Calculated properties

compound & space group & theory & bulk modulus [GPa] \\
\hline
cubic BaSrMo₂O₆ & Fm3̄m, no. 225 & r²SCAN & 188 \\
Nd2MgSnO6 & P21/c & r²SCAN & 157 \\